First-principles data

Calculations on Nb2Na2Se3S (P3m1) with PBEsol yield a cell volume V (8 atoms) of 154.4 Å³.